Calculated properties

1. GaAl3SbPAs2 in Imm2, Imm2 order with 100% unlike pairs: AM05 (remark: doubtful: it includes the strain energy of another functional's geometry) energy relative to the Amm2 order 9.324 meV/atom